crystal; symmetry; functional; remark; result
double perovskite La2MgGeO6; -; r²SCAN; -; cell volume (hexagonal axes, 30 atoms) 351.9 Å³
Cs2GeBr3Cl2I; Cm, monoclinic; PET-OMat-S (machine-learned potential); -; "cell volume 690.6 Å³; number of formula units Z 2"
TlSiP; R3m, rhombohedral; PET-OMat-S (machine-learned potential); -; "cell volume (hexagonal axes) 457.7 Å³; number of formula units Z 6"
La2NiIr; Cm, monoclinic; HSE12; -; "cell volume 224.4 Å³; number of formula units Z 2; volume per atom 28.05 Å³"
iron dichloride; P21, monoclinic; rVV10; not the ground state; "cell volume 254.6 Å³; number of formula units Z 4"
LuNb2Al4; I4/mmm, tetragonal; PET-MAD-S 1.6 (machine-learned potential); -; cell volume (Z = 2) 252.6 Å³
BaY2Te4; Pnma, orthorhombic; r2SCAN+rVV10; -; cell volume (28 atoms) 989.5 Å³
AlBAs2; P-4m2; PET-OMAD-S+D3(BJ) (machine-learned potential); -; cell volume (Z = 1) 70.28 Å³
Sc10FeRu; P-1, triclinic; HSE06; -; "cell volume (Z = 1) 265.4 Å³; volume per atom 22.12 Å³"
Cs4Ta2Ni3Zn2As7; P-4m2, tetragonal; r2SCAN+rVV10; -; cell volume (Z = 2) 888.5 Å³
LaBi3Te6; P21/m; r²SCAN; -; "cell volume 734.6 Å³; number of atoms in the cell 20; volume per atom 36.73 Å³"
Ra2Mg17; R-3m, rhombohedral; r²SCAN; -; "cell volume (hexagonal axes) 1554 Å³; number of atoms in the cell 57"